Computed values

1. monoclinic NiSrSi$_{2}$O$_{6}$ (C2/c): r2SCAN+U energy above hull (E$_{hull}$) 0.0 meV per atom, ρ 4.32 g cm⁻³
2. orthorhombic Ag$_{4}$As$_{2}$O$_{5}$ (Pnna): HSE06 hybrid DFT computed min. direct gap 3.44 eV, ρ 5.70 g cm⁻³, energy above the convex hull of competing phases 135 meV per atom
3. Rb$_{2}$Se (111) (Fm-3m)/Si (111) (Fd-3m) heterointerface: r2SCAN+rVV10 with HSE06 band edges hole barrier from Rb$_{2}$Se into Si -0.66 eV, electron barrier from Si into Rb$_{2}$Se 0.86 eV
4. tetragonal Ir$_{3}$CrTi$_{4}$ (P4/mmm): r2SCAN meta-GGA ε′(633 nm) 6.1, imaginary part of the relative permittivity at 633 nm 24
5. orthorhombic Ga$_{4}$AuY (Cmcm): r2SCAN meta-GGA bare intraband plasma frequency ħω_p 4.76 eV, lowest principal unscreened plasma frequency 4.24 eV, energy of the lowest-lying plasmon 13.48 eV, localised surface plasmon Q factor (−ε$_{1}$/ε$_{2}$) for 633 nm light 0.27, solar-weighted absorptance of an optically thick sample 31 %, light transmittance τ$_{v}$ of a 10 nm layer 15 %
6. rhombohedral NbSr$_{3}$LiO$_{6}$ (R-3c): r2SCAN meta-GGA average partial charge on lithium by Bader partitioning 0.91 e, average partial charge on strontium by Bader partitioning 1.59 e, average partial charge on niobium by Bader partitioning 2.79 e, average partial charge on oxygen by Bader partitioning -1.41 e
7. monoclinic Mn$_{2}$NbTi$_{6}$ (C2/m): r2SCAN meta-GGA electric field gradient V$_{zz}$ at Nb -5.69 ×10²¹ V/m², η$_{Q}$(Nb) 0.27, unsigned quadrupole coupling constant (QCC) of Nb 44.0 MHz, highest nuclear quadrupole resonance frequency of niobium 7.29 MHz, electric field gradient V$_{zz}$ at Mn 1.31 ×10²¹ V/m², η$_{Q}$(Mn) 0.88
8. cubic Rh$_{2}$ZnSe$_{4}$ (Fd-3m), $\mathrm{Zn_{i}}$ center: r2SCAN with HSE06 band edges (remark: further charges may be stable) transition level ε(+/2+) measured from the VBM 0.67 eV, transition level ε(+/2+) measured down from the CBM 0.66 eV, transition level ε(0/+) measured from the VBM 0.68 eV, transition level ε(0/+) measured down from the CBM 0.65 eV
9. orthorhombic YbCa$_{3}$S$_{4}$ (Pmmm): r2SCAN meta-GGA atomic volume 22.6 Å^3/atom
10. tetragonal AuPdK$_{5}$O$_{2}$ (P4/mmm): r2SCAN+rVV10 electric field gradient V$_{zz}$ at O 6.28 ×10²¹ V/m², η$_{Q}$(O) 0.00, unsigned quadrupole coupling constant (QCC) of O 3.89 MHz, highest nuclear quadrupole resonance frequency of oxygen 1.17 MHz
11. CrSBr (001) (Pmmn)/BaTiO$_{3}$ (110) (P4mm): r2SCAN+rVV10 interfacial work of separation 0.220 J/m^2, minimum interfacial distance 3.02 Å, interfacial dipole shift -0.0970 eV
12. cubic Co$_{7}$Hf$_{4}$Si$_{6}$ (Im-3m): r2SCAN meta-GGA ε$_{2}$^inter(3 eV) 16, ε$_{2}$^inter(5 eV) 11
13. Tl3NdAc2Te6 (C2/m): r2SCAN+rVV10 distance between the nearest neodymium and tellurium atoms 3.20 Å, distance between the nearest actinium and tellurium atoms 3.32 Å, distance between the nearest thallium and tellurium atoms 3.45 Å
14. orthorhombic Hf$_{2}$Mg$_{2}$Sc$_{3}$ (Cmmm): r2SCAN meta-GGA stiffness coefficient c$_{44}$ 8.6 GPa, stiffness coefficient c$_{55}$ 43.6 GPa, stiffness coefficient c$_{66}$ 46.0 GPa
15. hexagonal Rh$_{3}$GdSi$_{2}$ (P6/mmm): r2SCAN meta-GGA ε$_{2}$^inter(0.5 eV) 35, ε$_{2}$^inter(0.75 eV) 37, ε$_{2}$^inter(1 eV) 32, ε$_{2}$^inter(1.25 eV) 25, ε$_{2}$^inter(1.5 eV) 18, ε$_{2}$^inter(2 eV) 18
16. triclinic C$_{14}$H$_{18}$N$_{2}$O$_{4}$ (P-1): r2SCAN+rVV10 distance between the nearest carbon and hydrogen atoms 1.08 Å, distance between the nearest hydrogen and nitrogen atoms 1.12 Å, distance between the nearest carbon and oxygen atoms 1.25 Å, closest C–C contact distance 1.38 Å